Calculated properties

When Cs2BiTe3 (Cmcm) is calculated with r²SCAN+rVV10, the density of electronic states at ε$_{F}$ is 0.11 per eV per atom.
We ran r2SCAN meta-GGA on V$_{6}$FeIn (Pm-3) and found that its density of electronic states at ε$_{F}$ is 0.67 per eV per atom.
We ran r2SCAN meta-GGA on La$_{2}$MgIrO$_{6}$ (R-3) and found that its density of electronic states at ε$_{F}$ is 0.17 per eV per atom.
When Mn$_{3}$Fe$_{2}$SiC (Cmcm) is calculated with r2SCAN meta-GGA, the density of electronic states at ε$_{F}$ is 0.37 per eV per atom.
When Nd3Au6Sn5 (Pmmn) is calculated with r2SCAN meta-GGA, the density of electronic states at ε$_{F}$ is 0.35 per eV per atom.
We ran r²SCAN+rVV10 on La2AgSb4 (P-4m2) and found that its density of electronic states at ε$_{F}$ is 0.45 per eV per atom.
When TaNb$_{5}$W$_{2}$ (I4/mmm) is calculated with r2SCAN meta-GGA, the density of electronic states at ε$_{F}$ is 1.07 per eV per atom.
When Ca$_{3}$Y$_{3}$MgS$_{8}$ (R-3m) is calculated with r2SCAN meta-GGA, the density of electronic states at ε$_{F}$ is 0.20 per eV per atom.